DFT results

AM05 run on ordered Sr₀.₂₅Ca₀.₇₅Se₂ in #3 finished: unit cell volume = 313.6 Å³, number of atoms in the cell = 12
PET-OMat-S (machine-learned potential) run on strontium gold zinc silicide (Sr₂Au₂ZnSi₅) in #38 finished: unit cell volume (20 atoms) = 402.8 Å³, volume per atom = 20.14 Å³
SevenNet-l3i5 (machine-learned potential) run on AlLuO3 in P-6m2 finished: unit cell volume = 70.85 Å³, number of atoms in the cell = 5
r2SCAN run on intermetallic MgZrCu₄ in #216 finished: volume of the conventional unit cell (24 atoms) = 343.7 Å³
PET-OMAD-S (machine-learned potential) run on tantalum niobium phosphide (Ta₂Nb₃P₅) in #166 finished: conventional cell volume (hexagonal axes) = 479.5 Å³, number of formula units Z = 3
r2SCAN+rVV10 run on Sc2SnO2 in I4/mmm finished: volume of the unit cell (Z = 2) = 168.5 Å³
r2SCAN run on SrAl2ZrO6 in R32 finished: unit cell volume (hexagonal axes, 30 atoms) = 306.5 Å³, volume per atom = 10.22 Å³
LDA run on NaTlTeSe₄ in #8 finished: unit cell volume = 368.8 Å³, number of atoms in the cell = 14
MACE-MPA-0 (machine-learned potential) run on cadmium indium oxide (Cd₂InO) in #63 finished: cell volume V = 320.1 Å³, number of atoms in the cell = 16
PBEsol run on spinel cadmium chromium selenide in #227 finished: cell volume V (56 atoms) = 1220 Å³, volume per atom = 21.79 Å³
PBEsol run on Sr2HfS4 in Pbam finished: unit cell volume = 337.1 Å³, number of atoms in the cell = 14
HSE06 run on pyrite-type platinum diarsenide finished: volume of the unit cell (Z = 4) = 213.8 Å³